First-principles data

[r2SCAN meta-GGA] Sc₆InP₂S₃ (C2/m, no. 12): resistivity times mean free path along worst axis = 29.4 ×10⁻¹⁶ Ω m²